Simulation summary

According to DFT (r2SCAN), WRhIr₂ (Amm2, no. 38) has an electrons per atom (filled shells, W 5d) of 4.8, a band centre from the Fermi level (filled shells, W 5d) of -3.91 eV, an electrons per atom (filled shells, Rh 4d) of 8.2, a band centre from the Fermi level (filled shells, Rh 4d) of -3.65 eV, an electrons per atom (filled shells, Ir 5d) of 7.8 and a band centre from the Fermi level (filled shells, Ir 5d) of -4.11 eV.
According to DFT (r2SCAN), MnPt₁₂Cu₃ (P4/mmm, no. 123) has an electrons per atom (filled shells, Mn 3d) of 5.5, a band centre from the Fermi level (filled shells, Mn 3d) of -2.96 eV, an electrons per atom (filled shells, Pt 5d) of 9.0, a band centre from the Fermi level (filled shells, Pt 5d) of -3.46 eV, an electrons per atom (filled shells, Cu 3d) of 9.7 and a band centre from the Fermi level (filled shells, Cu 3d) of -2.34 eV.